crystal, space group, method, result
HgK2SiTe4, No. 121, HSE06, unit cell volume (Z = 2) 546.1 Å³
Mg3ZnS4, R-3m, r2SCAN, unit cell volume (hexagonal axes) 414.4 Å³; number of formula units Z 3; volume per atom 17.27 Å³
sodium antimonate (NaSbO3), No. 46, r2SCAN, cell volume 346.8 Å³; number of formula units Z 4
Ga3AlAs4, Pmm2, PBE, cell volume V 191.1 Å³; number of formula units Z 1
W6Ta3CsSi18N36, No. 187, r2SCAN, conventional cell volume (Z = 1) 861.4 Å³
CuSn5O6 (copper tin oxide), No. 99, LDA, volume of the unit cell 192.5 Å³; number of formula units Z 1
mercury titanate (HgTiO3), No. 167, PBEsol, "unit cell volume (hexagonal axes, 30 atoms) 341.0 Å³"
GaAl2P3 (gallium aluminum phosphide), No. 156, PBEsol, unit-cell volume (Z = 1) 122.1 Å³
Ca2MgBe6Al3P9, P63, r2SCAN, cell volume (42 atoms) 711.5 Å³
TiGe3O8, No. 65, PBEsol, cell volume 232.5 Å³; number of atoms in the cell 24; volume per atom 9.686 Å³
LiAgGa2Se4 (lithium silver gallium selenide), No. 82, PBEsol, unit cell volume (16 atoms) 378.0 Å³; volume per atom 23.62 Å³
CoSrSi2O6, No. 15, PBEsol, unit-cell volume 458.0 Å³; number of formula units Z 4; volume per atom 11.45 Å³
intermetallic Ru4Co2PdNi, No. 38, PET-OMat-S (machine-learned potential), cell volume 206.3 Å³; number of atoms in the cell 16
Eu7Tl3C2 (europium thallium carbide), No. 65, PBE+U, unit cell volume 726.7 Å³; number of atoms in the cell 24
zincblende zinc sulphide, No. 216, Stillinger-Weber (force field), unit cell volume 158.0 Å³; number of atoms in the cell 8
magnesium silver antimonide (MgAgSb), No. 129, r2SCAN, unit-cell volume (Z = 6) 403.0 Å³; volume per atom 22.39 Å³
intermetallic PtNi3, No. 47, PBEsol, unit cell volume (4 atoms) 46.70 Å³; volume per atom 11.68 Å³
RuSn2, I4/mcm, optB86b-vdW, unit cell volume 235.4 Å³; number of formula units Z 4
Ir2RhSi (iridium rhodium silicide), No. 140, PBE, volume of the unit cell (16 atoms) 222.2 Å³
Ag3Cu3Sn2, P-6m2, r2SCAN, cell volume V (8 atoms) 132.7 Å³
CeTeCl, No. 129, MACE-MPA-0 (machine-learned potential), cell volume V (Z = 2) 167.7 Å³
Tc2Fe3Al4, P-3m1, r2SCAN, unit cell volume 119.4 Å³; number of formula units Z 1
Cs2NaWBr6 (cesium sodium tungsten bromide), No. 225, r2SCAN+U, cell volume (Z = 4) 1352 Å³; volume per atom 33.81 Å³
intermetallic WRh, No. 123, r2SCAN, unit-cell volume (2 atoms) 29.26 Å³
V2SrO4Se2, No. 12, r2SCAN, unit cell volume 320.8 Å³; number of atoms in the cell 18
antimony sulfide (Sb2S3), No. 166, r2SCAN+D4, "volume of the unit cell (hexagonal axes, Z = 3) 367.7 Å³; volume per atom 24.51 Å³"
SrCr10O15 (strontium chromium oxide), No. 64, r2SCAN, unit cell volume (Z = 4) 1077 Å³
VRhGe (vanadium rhodium germanide), No. 216, PBEsol, unit cell volume 188.0 Å³; number of formula units Z 4; volume per atom 15.66 Å³
SrPt2O6 (strontium platinum oxide), No. 162, r2SCAN, unit cell volume (Z = 1) 127.5 Å³
intermetallic La2YHf, No. 47, PBEsol, volume of the unit cell 117.3 Å³; number of formula units Z 1
titanium disilicide (TiSi2), No. 11, r2SCAN, conventional cell volume 84.98 Å³; number of atoms in the cell 6; volume per atom 14.16 Å³
Hf5C4N, No. 87, PBEsol, conventional cell volume 241.5 Å³; number of atoms in the cell 20; volume per atom 12.08 Å³